HSE06 gives a configurationally random alloy of Cu2HgGe0.133Sn0.867S4 (I-42m) a computed bowing constant of the band gap of 0.03 eV. r2SCAN+U gives triclinic Fe38O39 (P-1) a compression modulus of 171 GPa. r2SCAN gives tetragonal ZnPt6V (P4/mmm) (remark: metallic, and in good metals electrons carry most of the heat) a Pugh's ductility index (B/G) of 2.52, a speed of sound (longitudinal) of 4.56 km s⁻¹, a v_t of 2.32 km s⁻¹, a mean sound velocity v_m of 2.60 km s⁻¹, a T_Debye of 316 K and a glass limit of κ_lat of 0.85 W/mK. r2SCAN gives epsilon-tantalum mononitride (P-62m) a mean coefficient of linear thermal expansion at 100 K of 1.6 ×10⁻⁶ K⁻¹, a mean coefficient of linear thermal expansion at 200 K of 3.1 ×10⁻⁶ K⁻¹, a mean coefficient of linear thermal expansion at room temperature of 4.1 ×10⁻⁶ K⁻¹, a mean coefficient of linear thermal expansion at 400 K of 4.7 ×10⁻⁶ K⁻¹, a mean coefficient of linear thermal expansion at 500 K of 5.0 ×10⁻⁶ K⁻¹ and a mean coefficient of linear thermal expansion at 700 K of 5.4 ×10⁻⁶ K⁻¹. When it is measured, the linear thermal expansion coefficient is 3.2 10⁻⁶/K (ε, hexagonal). r2SCAN+rVV10 gives CaPdBi2 (Cmcm) a DOS at the Fermi level (SOC included) of 0.42 per eV per atom. r2SCAN gives cubic ZrPtSr2O6 (Fm-3m) (remark: has imaginary modes; without LO-TO splitting) a maximum zone-center phonon frequency (no LO-TO splitting) of 847 cm^-1. HSE06 gives trigonal NbTaZr (P3m1) (remark: doubtful: it includes the strain energy of another functional's geometry) a heat of formation of 0.11 eV/atom. r2SCAN predicts that monoclinic TaLaBa2O6 (C2/m) has a min. O–1NN distance of 2.002 Å and a first-shell O bond distance (max.) of 2.003 Å. r2SCAN predicts that tetragonal Ga3Rh2Fe (P4/mmm) (fixed FeRh2Al3 cell) has a N(E) within ~0.2 eV of E_F of 0.289 states/eV per atom, a Voigt–Reuss–Hill shear modulus of 107.7 GPa, an isotropic Young's modulus in the Voigt–Reuss–Hill (VRH) scheme of 279.9 GPa, an elastic stiffness constant C11 of 363.2 GPa, an elastic stiffness constant C12 of 166.3 GPa and an elastic stiffness constant C13 of 168.9 GPa. HSE06 gives orthorhombic Cs4As3 (Cmcm) a max abs(m) in As atomic spheres of 0.14 μ_B. HSE06 gives Hg2MgSTe2 (I-4m2) (-0.5% biaxial strain in the (110) plane) a computed smallest direct gap of 0.977 eV, a strain energy E_s of 0.220 meV/atom and an avg. in-plane stress (+ = tension) of -0.213 GPa. HSE06 predicts that monoclinic CsKN2O6 (C2/c) has a computed minimum vertical gap between the valence and conduction bands of 5.21 eV and a computed band gap in the presence of spin-orbit coupling of 5.21 eV. r2SCAN+rVV10 gives monoclinic C2H2BNF4 (P21) an energy above the convex hull of 282 meV/atom, an energy of cohesion of 4.88 eV/atom and a crystallographic density D_x of 1.99 g/cm3. r2SCAN gives the (001) surface of Ca16CrSi7O32 (P1) a surface energy γ of 1.02 J/m². r2SCAN predicts that orthorhombic InZnZrSc (Pmmm) has an ω_p of 3.83 eV, a √⟨v_F²⟩ of 5.19 ×10⁵ m/s, a ρλ of 18.2 ×10⁻¹⁶ Ω m², a lowest Drude plasma frequency of 1.99 eV, a highest plasma frequency ω_p in any direction of 4.48 eV and a ρ_0λ along the best axis of 13.4 ×10⁻¹⁶ Ω m². r2SCAN gives cubic CuIrHf2 (Fm-3m) a density of states at the Fermi level of 0.65 per eV per atom. r2SCAN gives tetragonal europium vanadate (EuVO4) (I41/amd) an energy above the convex hull of 0.0 meV/atom, an energy of cohesion of 6.02 eV/atom and a crystallographic density D_x of 5.31 g/cm3. r2SCAN+rVV10 predicts that a-As15Ge24S32Te29 (remark: a learned potential made the glass; this method failed its lab check; its conductivities tend to be low) has a thermal conductivity (Allen-Feldman, 600 K) of 0.145 W/mK. r2SCAN gives orthorhombic Ga2ZnMg (Pnma) a r2SCAN electron-phonon resistivity at room temperature in the lowest-resistivity direction of 13.66 μΩ cm. r2SCAN gives triclinic AlLaLi2H8 (P-1) a magnitude of the La quadrupole coupling constant of 44.3 MHz, a highest ν_NQR(La) of 8.56 MHz, a V_zz at the Al nucleus of 3.03 ×10²¹ V/m², an Al-site field-gradient asymmetry parameter of 0.48, a magnitude of the Al quadrupole coupling constant of 10.8 MHz and a highest ν_NQR(Al) of 3.10 MHz. r2SCAN predicts that RbAuO (I4/mmm) has a hole Fröhlich parameter α_h of 8.01 and an effective LO phonon energy ħω_LO of 20 meV. r2SCAN gives Ru4Zn3 (I4/mmm) a shortest Ru–Ru distance of 2.57 Å and a Ru–Zn nearest-neighbor distance of 2.64 Å. r2SCAN gives monoclinic Zn3Au2Sc2 (C2/m) (remark: metallic, and in good metals electrons carry most of the heat) a Pugh's ductility index (B/G) of 2.56, a speed of sound (longitudinal) of 4.22 km s⁻¹, a v_t of 2.14 km s⁻¹, a mean sound velocity v_m of 2.40 km s⁻¹, a T_Debye of 275 K and a glass limit of κ_lat of 0.70 W/mK. r2SCAN+rVV10 gives triclinic C17H16ClNO2 (P-1) a 2p orbital population per C atom (occupied states) of 2.8, a centroid of the occupied C 2p PDOS (E_VBM = 0) of -4.88 eV, a 1s orbital population per H atom (occupied states) of 0.7, a centroid of the occupied H 1s PDOS (E_VBM = 0) of -5.41 eV, a 2p orbital population per O atom (occupied states) of 4.5 and a centroid of the occupied O 2p PDOS (E_VBM = 0) of -3.99 eV. perturbation theory (r2SCAN) gives Mg2Cd2Te3Se (C2) an AMSET input high-frequency relative permittivity of 5.9. r2SCAN gives tetragonal Al8Hf (I4/mmm) an ε″ (interband, 0.5 eV) of 199, an ε″ (interband, 0.75 eV) of 132, an ε″ (interband, 1 eV) of 99, an ε″ (interband, 1.25 eV) of 70, an ε″ (interband, 1.5 eV) of 49 and an ε″ (interband, 2 eV) of 36. r2SCAN gives tetragonal Al4Ir3Fe (I4/mmm) a Fe–Al nearest-neighbor distance of 2.53 Å and an Ir–Al nearest-neighbor distance of 2.53 Å. r2SCAN gives monoclinic ScY2Na3S6 (C2/m) a cell volume per atom of 21.8 Å³ per atom. AM05 predicts that orthorhombic PdNb5 (Cmmm) has a cell volume per atom of 17.1 Å³ per atom. PET-OMat-S (machine-learned potential) gives PtPdSi (Amm2) (-1.5% uniaxial strain along [100]) a cell volume per atom of 14.6 Å³ per atom. r2SCAN gives GdDyO2(OH)2 (Pm) (remark: 4f levels left out) an energy above the convex hull of 2 meV/atom, a crystallographic density D_x of 7.10 g/cm3 and a total magnetic moment without the Dy 4f contribution of 0.00 μB per formula unit. HSE06 predicts that monoclinic Bi2Te4O11 (C2/c) has an optical dielectric constant of 4.54, a lowest optical phonon frequency ω_opt(Γ) of 23 cm^-1 and an ω_max(Γ) with LO–TO splitting of 806 cm^-1.